Computed values

| crystal | symmetry | system | method | remark | result | experiment |
|---|---|---|---|---|---|---|
| α-AgVO3 | C2/c | - | r²SCAN | - | energy above the convex hull 5 meV/atom; cohesive energy Ec 5.06 eV/atom; crystal density 4.76 g/cm3 | AgVO3 (orthorhombic): density 5200 kg/m³ |
| LaCuO3 | R-3c | +2.4% uniaxial strain along [11-20] | MACE-MPA-0 (machine-learned potential) | without LO-TO splitting | maximum zone-center phonon frequency (no LO-TO splitting) 490 1/cm | - |
| hexagonal CaIn2P2(10-10)/cubic InP(110) | - | - | r2SCAN+rVV10 with HSE06 band edges | - | band offset VBM(CaIn2P2) − VBM(InP) 1.24 eV; band offset CBM(CaIn2P2) − CBM(InP) 0.99 eV | - |
| CaScO(AsO4) | C2/c | (110) surface, ending in O over CaOAs | r²SCAN | - | perpendicular relaxation of the outermost oxygen atoms away from the slab's central plane -0.43 Å | - |
| CaF2 | Fm-3m | interstitial Ca | r2SCAN with HSE06 band edges | - | 300 K emission peak width (FWHM) for capture of a VBM hole by the +1 charge state 0.62 eV | - |
| a-Al0.87Si0.13O1.565 | - | - | r2SCAN+rVV10 | a learned potential made the glass | isochoric specific heat capacity from harmonic phonons at 100 K 0.222 J/(g K); isochoric specific heat capacity from harmonic phonons at 150 K 0.393 J/(g K); isochoric specific heat capacity from harmonic phonons at 200 K 0.547 J/(g K); isochoric specific heat capacity from harmonic phonons at 250 K 0.674 J/(g K); isochoric specific heat capacity from harmonic phonons at room temperature 0.777 J/(g K); isochoric specific heat capacity from harmonic phonons at 400 K 0.920 J/(g K) | - |
| NiCuSb2 | P-3m1 | - | WC | - | density of electronic states g(E) within roughly 0.2 eV on either side of the Fermi level 0.380 states/eV per atom; average electron speed at the Fermi level 7.226 10⁵ m/s | - |
| anatase TiO2 | I4_1/amd | Al(Ti) defect | HSE06 | shallow levels aren't counted | lowest charge at which the defect is stable -1 e | - |
| LaFe5Al7 | C2 | Zn(Al) defect (next to 7 Al, 6 Fe and 1 La), 1-in-14 replacement | SevenNet-0 (machine-learned potential) | - | ΔE_sub 0.50 eV | - |
| V2Ir3Pt3 | P-6m2 | - | r²SCAN | - | nearest-neighbour V–Ir distance 2.69 Å; nearest-neighbour V–Pt distance 2.69 Å | - |
| Sb(SO4)F3 | P2_12_12_1 | - | HSE06 | - | calculated direct band gap 5.03 eV; calculated band-gap energy (incl. SOC) 5.03 eV; calculated lowest direct bandgap including spin-orbit interaction 5.03 eV | - |
| YIn3N4 | P2/m | - | r²SCAN | - | magnetization M 0.00 Bohr magnetons per atom | - |